Computed values

Calculations on F$_3$NO [R3m, #160] with rev-vdW-DF2 yield a density of 1.83 g cm⁻³ and a signed distance to the hull of all other phases (positive above) of 11 meV/atom.
Calculations on Te on Sb's site in orthorhombic Sb2Se3 [Pnma] (site 4c at 0.03 0.25 0.17) with r2SCAN+rVV10 with HSE06 band edges (remark: further charges may be stable) yield a ZPL energy for hole capture by the -1 charge state of 0.71 eV, a lattice reorganization energy λ (h⁺ capture, initial q = -1) of 0.29 eV, an average vibrational quantum for hole capture by a center of charge -1 of 11 meV, a Huang–Rhys factor (lower bound) for hole capture in the -1 charge state of 26.4, a classical barrier for nonradiative hole capture in charge state -1 of 0.15 eV and an emission peak energy for radiative hole capture in charge state -1 of 0.42 eV.
With r2SCAN+U, we obtain for Mg30MnSnO32 [P4/mmm] a calculated energy band gap of 2.1 eV.
Calculations on Br$_6$KOs [C2/c, #15] with r2SCAN+rVV10 yield a distance to the convex hull of 0.0 meV/atom, an energy of cohesion of 2.98 eV atom⁻¹, a density of 4.75 g cm⁻³ and a formation energy with SOC of -0.682 eV atom⁻¹.
With r2SCAN meta-GGA, we obtain for Zr$_{68}$Si$_{32}$ metallic glass (remark: a learned potential made the glass) a harmonic phonon specific heat at 100 K of 0.203 kJ/(kg K), a harmonic phonon specific heat at 150 K of 0.264 kJ/(kg K), a harmonic phonon specific heat at 200 K of 0.295 kJ/(kg K), a harmonic phonon specific heat at 250 K of 0.313 kJ/(kg K), a harmonic phonon specific heat at 300 K of 0.324 kJ/(kg K) and a harmonic phonon specific heat at 400 K of 0.335 kJ/(kg K).
With HSE06 hybrid DFT, we obtain for Ag$_3$Cl$_2$F$_6$U [C2/m, #12] a maximum absolute local magnetic moment on U (atomic-sphere integration) of 0.86 μ_B.
Calculations on Co$_2$PtSn$_4$ [R-3m, #166] with r2SCAN meta-GGA yield a PDOS(E$_F$) of cobalt 3d orbitals per eV per atom of Co of 1.01, a PDOS(E$_F$) of platinum 5d orbitals per eV per atom of Pt of 0.26, a PDOS(E$_F$) of tin 5s orbitals per eV per atom of Sn of 0.047 and a PDOS(E$_F$) of tin 5p orbitals per eV per atom of Sn of 0.24.
With r2SCAN meta-GGA, we obtain for GaPt$_3$Zn$_3$ [R-3m, #166] a g(E$_F$) of 0.26 per eV per atom.
With r2SCAN and HSE06, we obtain for BaCrO$_6$Te [C2, #5] an ε$_∞$ of 3.71, an ionic contribution to the dielectric constant of 8.83, a RI of 1.93, a n$_{max}$ − n$_{min}$ of 0.283, a below-gap reflectance of 0.100 and an α$_{el}$ of 15.1 Å³ per formula unit.
Calculations on Sr4Pt [P2/m] with DFT (PBEsol) yield a Debye temperature (elastic) of 133.5 K.
With HSE06 hybrid DFT, we obtain for Au$_2$CdTi [Fm-3m, #225] (remark: doubtful: it includes the strain energy of another functional's geometry) an E$_{form}$ of -0.3 eV atom⁻¹.
Calculations on electrons in ScInSe2 [R-3m] with HSE06 + spin-orbit coupling yield a thermopower at 600 K for a doping level of 1e+19 cm⁻³ of -443 μV/K, a thermopower at 600 K for a doping level of 1e+20 cm⁻³ of -264 μV/K and a thermopower at 600 K for a doping level of 1e+21 cm⁻³ of -119 μV/K.